Calculated properties

FrNaPbF6 in P312, No. 149 by DFT-r2SCAN → valence-band separation Ev1 − Ev2 0.01 eV
chromium(II) phosphide in Pnma, No. 62 by DFT-HSE06 → calculated band gap 0.00 eV
MgGaAlSe4 in I-4, No. 82 by r2SCAN and r2SCAN+rVV10 → max. polar LO freq. 394 1/cm
Ba3SnP3 in P21/c by HSE06+SOC → thermopower S (undoped, best-conducting direction, 900 K) 424 μV K⁻¹, undoped Seebeck coefficient along the second-best conducting direction at 900 K 420 μV K⁻¹, S (undoped, third-best conducting axis, 900 K) -388 μV K⁻¹
Ag6Al5 in Cm, No. 8 by DFT-r2SCAN → single-crystal elastic constant C44 23.1 GPa, single-crystal elastic constant C55 40.0 GPa, single-crystal elastic constant C66 27.3 GPa, single-crystal elastic constant C15 -13.4 GPa, single-crystal elastic constant C25 11.5 GPa, single-crystal elastic constant C35 -15.8 GPa
a-Y0.7Ti0.3O1.41N0.16/GaN gate stack by DFT-r2SCAN (remark: a learned potential made the glass) → density of the dielectric 4.615 g/cc, ion-clamped dielectric constant of the insulator 4.257
monoclinic hafnium oxide in P21/c, No. 14, strontium–vacancy defect pair (Sr(Hf)–V(O)) by DFT-HSE06 (remark: the host may rearrange around Sr_Hf–v_O(+2); a lower state of Sr_Hf–v_O(+2) may be missing) → M_tot (q = +2) 0 μB
HfCo3Al2 in P-3m1, No. 164 by DFT-r2SCAN → calculated band gap including spin-orbit coupling 0.00 eV
yttrium sesquichloride in C2/m, No. 12, calculated at 300 K by r2SCAN+rVV10 → 3rd-order/2nd-order force ratio in percent for thermal displacements with classical statistics 20, percentage contribution of four-phonon processes to the scattering of heat-carrying phonons 6, off-diagonal contribution to lattice thermal conductivity in percent 3
cobalt phosphoselenide in Pbca, No. 61 by DFT-r2SCAN → zz component of the Co electric-field-gradient tensor in its principal axis system -2.23 ×10²¹ V/m², Co quadrupolar asymmetry parameter ηQ 0.28, Co NQCC (absolute value) 22.7 MHz, frequency of the uppermost Co NQR line 4.82 MHz, zz component of the P electric-field-gradient tensor in its principal axis system 9.86 ×10²¹ V/m², P quadrupolar asymmetry parameter ηQ 0.11
ilmenite-type ZnTiO3 in R-3 by DFT-HSE06 → calculated band gap 4.77 eV [expt.: band gap 3.1 eV]
ordered Hg0.5Zn0.5Se in Pna21, No. 33, mobile holes (h⁺) by r2SCAN+SOC (remark: The undoped crystal's own electrons and holes change the coefficient by 10 μV/K or more up to 10¹⁸ per cm³ at 600 K and up to 10¹⁹ at 900 K, and the second set's often at heavier doping and lower temperature too. Those values, of which some even have their sign reversed, hang on the gap, and on giving electrons and holes the same relaxation time. r2SCAN usually makes a gap too narrow. HSE06 gives these bands a gap of 0.97 eV) → max. power factor/τ (Seebeck magnitude ≥ 100 μV/K, T = 300 K) 4.9 ×10¹⁰ W/(m K² s), max. power factor/τ (Seebeck magnitude ≥ 100 μV/K, T = 600 K) 17 ×10¹⁰ W/(m K² s)
Na3LiNiSeO6 in C2, No. 5 by r2SCAN+U → valence band effective density of states Nv at 300 K 1e+21 cm^-3, spacing between the uppermost valence band and the next one of like spin 0.00 eV, energy distance to the opposite-spin VBM 0.44 eV
Y5Si2 in Pmc21 by DFT-r2SCAN → density 4.34 g/cc, energy relative to the most stable decomposition products 37 meV per atom, atomization energy per atom 4.84 eV/atom, N(EF) 0.49 per eV per atom
ScTi2Al5 in I4/mmm, No. 139 by DFT-r2SCAN → Sc 3d PDOS per atom integrated over occupied states 2.2, Sc 3d-band center vs. EF (occupied states) -1.84 eV, Ti 3d PDOS per atom integrated over occupied states 3.0, Ti 3d-band center vs. EF (occupied states) -1.42 eV, Al 3p PDOS per atom integrated over occupied states 2.3, Al 3p-band center vs. EF (occupied states) -3.19 eV
CsNaTe in P4/nmm, interstitial H, in the growth that favours it most by r2SCAN+rVV10 with HSE06 band edges → defect formation energy at mid-gap 2.10 eV